CrS [C2/c] by DFT (PBEsol) -> spin moment of chromium 1.85 μB; vs expt.: ordered moment 3.4 μB (monoclinic, for Cr, neutron diffraction)
CrCl3 [C2/m] by revPBE+D3 (remark: D3 may have made this false) -> spin moment of chromium 2.63 μB; vs expt.: CrCl3 (vacancy-ordered CdCl2 type): ordered moment 3 μB (for Cr)
Cr₃B₄ [Immm] by r2SCANh -> spin moment of chromium 2.08 μB
Cr3Si [Pm-3n] by vdW-DF-cx -> spin moment of chromium 0.00 μB